First-principles data

* TiTaCu2 (#187): EAM (force field) frequency of the lowest Γ-point optical mode (negative values denote imaginary frequencies) 55.95 1/cm